At the r2SCAN meta-GGA level, Ce2Ni2Zn [Immm] shows a states at the Fermi level per eV per atom of its element (Ce 5d) of 0.63, a states at the Fermi level per eV per atom of its element (Ce 4f) of 1.94, a states at the Fermi level per eV per atom of its element (Ni 3d) of 0.34 and a states at the Fermi level per eV per atom of its element (Zn 3d) of 0.014.
At the PET-OMAD-S (machine-learned potential) level, Sc2RuIn [No. 123] (pressure: 1.5 GPa) shows a lowest optical phonon at the zone centre (negative if imaginary) of 115.8 cm⁻¹.
According to r2SCAN meta-GGA, Sr2CuO2I [No. 166] has a distance to the next valence band of 0.00 eV.
According to HSE06 hybrid DFT, Cu3Rh2PtNi2 [No. 8] has a computed band gap of 0.00 eV.